Simulation summary

1. Ag1 Cl6 Np1 Tl1 (P-31c): r²SCAN+U average Bader charge of Tl 0.81 e, average Bader charge of Ag 0.64 e, average Bader charge of Np 2.36 e, average Bader charge of Cl -0.64 e
2. C13H12AlCl3N2 (P-1): r²SCAN+rVV10 average Bader charge of N -1.43 e, average Bader charge of H 0.14 e, average Bader charge of Al 2.48 e, average Bader charge of C 0.10 e, average Bader charge of Cl -0.83 e
3. Ni4 Sc1 Ti1 (F-43m): r²SCAN average Bader charge of Sc 1.52 e, average Bader charge of Ti 1.33 e, average Bader charge of Ni -0.71 e
4. Er3Au3Sb4 (I-43d): r²SCAN average Bader charge of Er 1.73 e, average Bader charge of Au -1.21 e, average Bader charge of Sb -0.40 e
5. C17H13ClCuN2O6 (P-1): r²SCAN+rVV10 average Bader charge of N -1.32 e, average Bader charge of H 0.10 e, average Bader charge of Cu 1.20 e, average Bader charge of C 0.20 e, average Bader charge of O -1.10 e, average Bader charge of Cl 3.30 e
6. Ni1 P2 Zr2 (P6_3/mmc): r²SCAN average Bader charge of Zr 1.72 e, average Bader charge of Ni -0.45 e, average Bader charge of P -1.49 e
7. C14H14CoN2O4 (P-1): r²SCAN+rVV10 average Bader charge of N -1.32 e, average Bader charge of H 0.07 e, average Bader charge of Co 1.42 e, average Bader charge of C 0.38 e, average Bader charge of O -1.27 e
8. Al3 Sn1 Sr2 (R-3m): r²SCAN average Bader charge of Sr 1.24 e, average Bader charge of Al -0.35 e, average Bader charge of Sn -1.44 e
9. ferric arsenate (P-1): r²SCAN+U average Bader charge of Fe 1.98 e, average Bader charge of As 2.88 e, average Bader charge of O -1.21 e
10. In5 Mg4 Zn1 (P4/mmm): r²SCAN average Bader charge of Mg 1.41 e, average Bader charge of Zn -0.06 e, average Bader charge of In -1.12 e
11. C13H18N2O4 (P-1): r²SCAN+rVV10 average Bader charge of C 0.32 e, average Bader charge of H 0.06 e, average Bader charge of O -1.20 e, average Bader charge of N -0.24 e
12. Ba1 Cu1 Mg2 S4 (Cmcm): r²SCAN average Bader charge of Ba 1.46 e, average Bader charge of Cu 0.57 e, average Bader charge of Mg 1.71 e, average Bader charge of S -1.36 e
13. Ag1 Ba1 Gd1 Se3 (Cmcm): r²SCAN+rVV10 average Bader charge of Ag 0.12 e, average Bader charge of Ba 1.46 e, average Bader charge of Gd 1.85 e, average Bader charge of Se -1.15 e
14. Ag2 Br6 Cu1 (P2_1/c): r²SCAN+U+rVV10 average Bader charge of Ag 0.65 e, average Bader charge of Cu 0.80 e, average Bader charge of Br -0.35 e
15. Cu1 Ni7 Pt2 (P-1): r²SCAN average Bader charge of Ni 0.15 e, average Bader charge of Pt -0.64 e, average Bader charge of Cu 0.20 e
16. Sb1 Sc1 Y1 (P4/nmm): r²SCAN average Bader charge of Y 1.46 e, average Bader charge of Sb -2.25 e
17. Fe1 Ge2 Sr1 (P2_1/m): r²SCAN average Bader charge of Sr 1.37 e, average Bader charge of Fe 0.11 e, average Bader charge of Ge -0.74 e
18. C20H14F4O4 (P-1): r²SCAN+rVV10 average Bader charge of C 0.30 e, average Bader charge of H 0.10 e, average Bader charge of O -1.18 e, average Bader charge of F -0.69 e
19. Ta1 Ti2 Zn1 (P4/mmm): r²SCAN average Bader charge of Ti 0.91 e, average Bader charge of Ta -0.79 e, average Bader charge of Zn -1.02 e
20. C3H12F3N (Pnma): r²SCAN+rVV10 average Bader charge of C 0.24 e, average Bader charge of H 0.23 e, average Bader charge of N -1.11 e, average Bader charge of F -0.80 e
21. B4 Fe1 Ir2 Rh2 Y2 (Fmmm): r²SCAN average Bader charge of Y 1.78 e, average Bader charge of Fe -0.13 e, average Bader charge of Rh -0.46 e, average Bader charge of Ir -0.94 e, average Bader charge of B -0.16 e
22. In2 Pu1 Se4 Y1 (P2/m): r²SCAN+rVV10 average Bader charge of Y 1.93 e, average Bader charge of In 0.64 e, average Bader charge of Pu 1.69 e, average Bader charge of Se -1.22 e
23. Au2 U1 (P6/mmm): r²SCAN average Bader charge of U 1.52 e, average Bader charge of Au -0.76 e
24. TaCoZn2 (P4mm): r²SCAN average Bader charge of Ta 0.73 e, average Bader charge of Co -0.48 e, average Bader charge of Zn -0.12 e